Cm2Zr2O7 (space group Fd-3m)
functional: r2SCAN meta-GGA
E_hull: 0.0 meV atom⁻¹
E_coh per atom: 7.19 eV per atom
theoretical density: 8.61 g/cm3
M_tot: 0.00 μB per formula unit
formation energy with SOC: -3.645 eV per atom

C13H11N (space group P21)
functional: r²SCAN+rVV10
E_hull: 137 meV atom⁻¹
E_coh per atom: 5.25 eV per atom
theoretical density: 1.39 g/cm3